Calculated properties

## WTa₅As₂ [Immm]
DFT (r2SCAN) results
distance to the convex hull: 99 meV atom⁻¹
cohesion energy: 6.98 eV per atom
N(EF): 0.63 per eV per atom
band-structure Sommerfeld coefficient γ_band: 11.84 mJ/(mol K²)
D_calc: 14.56 g/cm³
spin-orbit-corrected formation energy per atom: -0.303 eV per atom

## Au₂RhCa₄ [R3̄m]
DFT (r2SCAN) results
distance to the convex hull: 40 meV atom⁻¹
cohesion energy: 3.56 eV per atom
N(EF): 0.39 per eV per atom
band-structure Sommerfeld coefficient γ_band: 6.51 mJ/(mol K²)
D_calc: 6.15 g/cm³
spin-orbit-corrected formation energy per atom: -0.618 eV per atom

## LaAgZn [C2/m]
DFT (r2SCAN) results
distance to the convex hull: 11 meV atom⁻¹
cohesion energy: 3.10 eV per atom
N(EF): 0.69 per eV per atom
band-structure Sommerfeld coefficient γ_band: 4.89 mJ/(mol K²)
D_calc: 7.41 g/cm³

## In₂Au₃Ge [Cmc2₁]
DFT (r2SCAN) results
distance to the convex hull: 94 meV atom⁻¹
cohesion energy: 3.25 eV per atom
N(EF): 0.37 per eV per atom
band-structure Sommerfeld coefficient γ_band: 5.22 mJ/(mol K²)
D_calc: 11.76 g/cm³
spin-orbit-corrected formation energy per atom: -0.095 eV per atom

## InBiTe₂ [R3̄m]
r2SCAN+rVV10 results
distance to the convex hull: 44 meV atom⁻¹
cohesion energy: 2.84 eV per atom
N(EF): 0.03 per eV per atom
band-structure Sommerfeld coefficient γ_band: 0.24 mJ/(mol K²)
D_calc: 7.33 g/cm³
spin-orbit-corrected formation energy per atom: -0.269 eV per atom

## Ta₃C₂ [P3̄m1]
DFT (r2SCAN) results
distance to the convex hull: 99 meV atom⁻¹
cohesion energy: 8.43 eV per atom
N(EF): 0.48 per eV per atom
band-structure Sommerfeld coefficient γ_band: 5.60 mJ/(mol K²)
D_calc: 14.7 g/cm³
spin-orbit-corrected formation energy per atom: -0.616 eV per atom

## AmCsI₆ [R3̄m]
r2SCAN+rVV10 results
distance to the convex hull: 160 meV atom⁻¹
cohesion energy: 2.51 eV per atom
N(EF): 0.58 per eV per atom
band-structure Sommerfeld coefficient γ_band: 11.04 mJ/(mol K²)
D_calc: 5.19 g/cm³
spin-orbit-corrected formation energy per atom: -1.033 eV per atom

## AlRh₂Sc₂ [Immm]
DFT (r2SCAN) results
distance to the convex hull: 73 meV atom⁻¹
cohesion energy: 5.46 eV per atom
N(EF): 0.49 per eV per atom
band-structure Sommerfeld coefficient γ_band: 5.70 mJ/(mol K²)
D_calc: 6.12 g/cm³

## Co₃TiH [Pm3̄m]
DFT (r2SCAN) results
distance to the convex hull: 93 meV atom⁻¹
cohesion energy: 4.39 eV per atom
N(EF): 0.48 per eV per atom
band-structure Sommerfeld coefficient γ_band: 5.65 mJ/(mol K²)
D_calc: 7.95 g/cm³

## Pt₂BaSb [R3̄m]
r2SCAN+rVV10 results
distance to the convex hull: 112 meV atom⁻¹
cohesion energy: 5.09 eV per atom
N(EF): 0.40 per eV per atom
band-structure Sommerfeld coefficient γ_band: 3.72 mJ/(mol K²)
D_calc: 10.67 g/cm³
spin-orbit-corrected formation energy per atom: -0.725 eV per atom

## Ca2Ni3Al9 [C2/c]
DFT (r2SCAN) results
distance to the convex hull: 3 meV atom⁻¹
cohesion energy: 4.10 eV per atom
N(EF): 0.19 per eV per atom
band-structure Sommerfeld coefficient γ_band: 6.2 mJ/(mol K²)
D_calc: 3.74 g/cm³

## Sc₃Y [Cmcm]
DFT (r2SCAN) results
distance to the convex hull: 35 meV atom⁻¹
cohesion energy: 4.02 eV per atom
N(EF): 0.88 per eV per atom
band-structure Sommerfeld coefficient γ_band: 8.28 mJ/(mol K²)
D_calc: 3.44 g/cm³

## Ga₄Zn₅ [I4/mmm]
DFT (r2SCAN) results
distance to the convex hull: 113 meV atom⁻¹
cohesion energy: 1.97 eV per atom
N(EF): 0.35 per eV per atom
band-structure Sommerfeld coefficient γ_band: 7.47 mJ/(mol K²)
D_calc: 6.81 g/cm³

## β-MoB₂ [R3̄m]
DFT (r2SCAN) results
distance to the convex hull: 0.0 meV atom⁻¹
cohesion energy: 6.45 eV per atom
N(EF): 0.30 per eV per atom
band-structure Sommerfeld coefficient γ_band: 2.16 mJ/(mol K²)
D_calc: 7.14 g/cm³
measured: density = 7.12 g/cm³ (rhomb); MoB2 (hexagonal, P6/mmm): cohesive energy = 6.55 eV per atom (atomization energy from thermochemical data at 298 K); MoB2 (phase not stated): Sommerfeld coefficient = 3.39 mJ/(mol K²)

## RhNi₂La [R3̄m]
DFT (r2SCAN) results
distance to the convex hull: 81 meV atom⁻¹
cohesion energy: 5.03 eV per atom
N(EF): 0.70 per eV per atom
band-structure Sommerfeld coefficient γ_band: 6.56 mJ/(mol K²)
D_calc: 9.26 g/cm³

## CuPd₅Ba₁₂ [C2/m]
r2SCAN+rVV10 results
distance to the convex hull: 20 meV atom⁻¹
cohesion energy: 3.28 eV per atom
N(EF): 0.59 per eV per atom
band-structure Sommerfeld coefficient γ_band: 25.0 mJ/(mol K²)
D_calc: 4.57 g/cm³

## Cu₉LaSi₄ [I4/mcm]
DFT (r2SCAN) results
distance to the convex hull: 0.0 meV atom⁻¹
cohesion energy: 4.42 eV per atom
N(EF): 0.20 per eV per atom
band-structure Sommerfeld coefficient γ_band: 6.7 mJ/(mol K²)
D_calc: 7.29 g/cm³

## AlCr₂B₂ [P4/mbm]
DFT (r2SCAN) results
distance to the convex hull: 23 meV atom⁻¹
cohesion energy: 4.96 eV per atom
N(EF): 0.42 per eV per atom
band-structure Sommerfeld coefficient γ_band: 5.00 mJ/(mol K²)
D_calc: 5.58 g/cm³

## InCrSc₂C [P4/mmm]
DFT (r2SCAN) results
distance to the convex hull: 28 meV atom⁻¹
cohesion energy: 4.84 eV per atom
N(EF): 0.40 per eV per atom
band-structure Sommerfeld coefficient γ_band: 4.65 mJ/(mol K²)
D_calc: 5.26 g/cm³

## Rh₄Ni [Immm]
DFT (r2SCAN) results
distance to the convex hull: 30 meV atom⁻¹
cohesion energy: 5.25 eV per atom
N(EF): 1.33 per eV per atom
band-structure Sommerfeld coefficient γ_band: 15.70 mJ/(mol K²)
D_calc: 11.81 g/cm³

## Y2RuAl [P4/mmm]
DFT (r2SCAN) results
distance to the convex hull: 88 meV atom⁻¹
cohesion energy: 4.96 eV per atom
N(EF): 0.47 per eV per atom
band-structure Sommerfeld coefficient γ_band: 4.40 mJ/(mol K²)
D_calc: 5.86 g/cm³

## orcelite (Ni₅As₂)
DFT (r2SCAN) results
distance to the convex hull: 3 meV atom⁻¹
cohesion energy: 4.36 eV per atom
N(EF): 0.46 per eV per atom
band-structure Sommerfeld coefficient γ_band: 7.49 mJ/(mol K²)
D_calc: 9.01 g/cm³

## Ni₈HfY₃ [R3m]
DFT (r2SCAN) results
distance to the convex hull: 52 meV atom⁻¹
cohesion energy: 5.02 eV per atom
N(EF): 0.57 per eV per atom
band-structure Sommerfeld coefficient γ_band: 16.2 mJ/(mol K²)
D_calc: 8.65 g/cm³
spin-orbit-corrected formation energy per atom: -0.363 eV per atom

## NbMgGe [P4/nmm]
DFT (r2SCAN) results
distance to the convex hull: 75 meV atom⁻¹
cohesion energy: 4.37 eV per atom
N(EF): 0.37 per eV per atom
band-structure Sommerfeld coefficient γ_band: 2.58 mJ/(mol K²)
D_calc: 5.63 g/cm³

## BiPd₂Ca₈ [C2/m]
DFT (r2SCAN) results
distance to the convex hull: 91 meV atom⁻¹
cohesion energy: 2.94 eV per atom
N(EF): 0.56 per eV per atom
band-structure Sommerfeld coefficient γ_band: 14.5 mJ/(mol K²)
D_calc: 3.53 g/cm³
spin-orbit-corrected formation energy per atom: -0.462 eV per atom

## ZnRh₃Nb₂ [P4/mmm]
DFT (r2SCAN) results
distance to the convex hull: 69 meV atom⁻¹
cohesion energy: 5.59 eV per atom
N(EF): 0.74 per eV per atom
band-structure Sommerfeld coefficient γ_band: 10.44 mJ/(mol K²)
D_calc: 10.4 g/cm³

## GaAuSc [P6̄2m]
DFT (r2SCAN) results
distance to the convex hull: 10 meV atom⁻¹
cohesion energy: 4.23 eV per atom
N(EF): 0.22 per eV per atom
band-structure Sommerfeld coefficient γ_band: 1.56 mJ/(mol K²)
D_calc: 9.48 g/cm³
spin-orbit-corrected formation energy per atom: -0.828 eV per atom

## Pd₉Cr₂Te [P4/mmm]
DFT (r2SCAN) results
distance to the convex hull: 37 meV atom⁻¹
cohesion energy: 4.01 eV per atom
N(EF): 1.17 per eV per atom
band-structure Sommerfeld coefficient γ_band: 33.1 mJ/(mol K²)
D_calc: 10.69 g/cm³
spin-orbit-corrected formation energy per atom: -0.158 eV per atom

## AgZn2In2 [C2/c]
DFT (r2SCAN) results
distance to the convex hull: 76 meV atom⁻¹
cohesion energy: 2.09 eV per atom
N(EF): 0.36 per eV per atom
band-structure Sommerfeld coefficient γ_band: 4.25 mJ/(mol K²)
D_calc: 7.70 g/cm³

## PdCsTe [C2/m]
r2SCAN+rVV10 results
distance to the convex hull: 16 meV atom⁻¹
cohesion energy: 3.38 eV per atom
N(EF): 0.32 per eV per atom
band-structure Sommerfeld coefficient γ_band: 2.25 mJ/(mol K²)
D_calc: 5.77 g/cm³
spin-orbit-corrected formation energy per atom: -0.800 eV per atom

## Sn₃ZnBa₂ [Pmm2]
DFT (r2SCAN) results
distance to the convex hull: 41 meV atom⁻¹
cohesion energy: 3.18 eV per atom
N(EF): 0.43 per eV per atom
band-structure Sommerfeld coefficient γ_band: 6.12 mJ/(mol K²)
D_calc: 5.74 g/cm³
spin-orbit-corrected formation energy per atom: -0.632 eV per atom

## Ru₂HoSi₂ [I4/mmm]
DFT (r2SCAN) results
distance to the convex hull: 0.0 meV atom⁻¹
N(EF): 0.42 per eV per atom
band-structure Sommerfeld coefficient γ_band: 4.90 mJ/(mol K²)
D_calc: 8.58 g/cm³